Calculated properties

According to DFT (r2SCAN), LiCrGe2O6 (C2/c) (start: r²SCAN) has a starting DFT (r2SCAN) gap for G0W0 of 2.67 eV.

According to derived from DFT (r2SCAN), Ag2CdGeTe4 (I-4) has a starting DFT (r2SCAN) gap for G0W0 of 0.35 eV.

At the derived from DFT (r2SCAN) level, corundum-type indium oxide (R-3c) shows a starting DFT (r2SCAN) gap for G0W0 of 1.85 eV.